## Co5Mn6Ge [Cmmm, no. 65]
PBEsol results
magnetic moment: 24.60 μB per formula unit

## Bi4RuBr2 [C2/m, no. 12]
r2SCAN+rVV10 results
magnetic moment: 0.00 μB per formula unit

## CaCrO3 [Pnma]
r2SCAN+U results
magnetic moment: 0.00 μB per formula unit

## Mn8CN [Fm-3m]
TPSS results
remark: another spin order may be lower
magnetic moment: 23.49 μB per formula unit

## NiMnCsF5 [C2/c, no. 15]
PBE+U results
magnetic moment: 0.00 μB per formula unit

## RuPb2O4 [P4_2/mbc, no. 135]
r2SCAN results
magnetic moment: 0.00 μB per formula unit

## FeCs4SbCl12 [P4/mmm, no. 123]
r2SCAN+U+rVV10 results
magnetic moment: 0.00 μB per formula unit

## R-phase FeBiO3
rSCAN results
remark: not the ground state
magnetic moment: 5.0 μB per formula unit

## Co5FePt6 [Immm, no. 71]
TASK results
magnetic moment: 16.67 μB per formula unit

## ZnCd2Te2Se [Cmc2_1, no. 36]
r2SCAN+rVV10 results
magnetic moment: 0.00 μB per formula unit

## Mn5GeSi2 [Amm2]
r2SCAN+rVV10 results
magnetic moment: 14.26 μB per formula unit

## NiPd [R-3m, no. 166]
PBEsol results
magnetic moment: 1.09 μB per formula unit

## Th2ScPS4 [Pmc2_1, no. 26]
r2SCAN results
magnetic moment: 0.00 μB per formula unit

## La2PH3 [P-3m1, no. 164]
r2SCANh results
magnetic moment: 0.00 μB per formula unit

## RuMgLaBaO6 [I-4, no. 82]
r2SCAN results
magnetic moment: 0.00 μB per formula unit

## C6H4O4N2 [P21/c]
r2SCAN+rVV10 results
magnetic moment: 0.00 μB per formula unit

## C15 HfCo2 [Fd-3m]
r2SCAN results
magnetic moment: 2.0 μB per formula unit

## TiPb3O6 [C2/m, no. 12]
r2SCAN results
magnetic moment: 0.00 μB per formula unit

## Pt2Ni [Fm-3m, no. 225]
PBE results
remark: another spin order may be lower
magnetic moment: 1.60 μB per formula unit

## Ni3Fe7 [C2/m, no. 12]
BEEF-vdW results
magnetic moment: 18.98 μB per formula unit

## Mn8N [Fm-3m, no. 225]
HISS results
remark: another spin order may be lower
magnetic moment: 36.18 μB per formula unit

## CuZr2N3 [R-3m]
r2SCAN results
magnetic moment: 0.00 μB per formula unit

## Ga2SrO4 [Pnma, no. 62]
r2SCAN results
magnetic moment: 0.00 μB per formula unit

## paolovite (SnPd2)
PBE results
magnetic moment: 0.00 μB per formula unit